Simulation summary

Calculations on Ag5Al2 (space group I4/mmm) with PBEsol yield a unit cell volume of 225.7 Å³, a number of atoms in the cell of 14 and a volume per atom of 16.12 Å³.
Calculations on SnO2 (space group Pbca) with r2SCAN yield a unit cell volume (Z = 8) of 304.5 Å³.
With PBEsol, we obtain for CdS (space group Cm) a unit cell volume of 595.4 Å³ and a number of atoms in the cell of 24.
Calculations on Sc3Au2Cu (space group P-3m1) with r2SCAN yield a unit cell volume of 224.0 Å³, a number of formula units Z of 2 and a volume per atom of 18.66 Å³.
Calculations on Co4Ni5Al (space group Cmmm) with r2SCAN yield a unit cell volume (20 atoms) of 215.8 Å³ and a volume per atom of 10.79 Å³.
Calculations on VRh (space group Cmmm) with PET-OMat-S (machine-learned potential) yield a unit cell volume (Z = 4) of 109.5 Å³.
Calculations on TaAgAl (space group Imma) with PBEsol yield a unit cell volume of 192.2 Å³ and a number of atoms in the cell of 12.
Calculations on ZrTiSnO6 (space group P42nm) with r2SCAN yield a unit cell volume of 212.2 Å³ and a number of atoms in the cell of 18.